First-principles data

When Rb2Cd2Te2Se (C2/m, No. 12) is calculated with r2SCAN+rVV10, the hull distance is 20 meV per atom, the cohesive energy E_c is 2.66 eV atom⁻¹, the density ρ is 4.84 g cm⁻³ and the DFT+SOC formation energy is -0.939 eV atom⁻¹.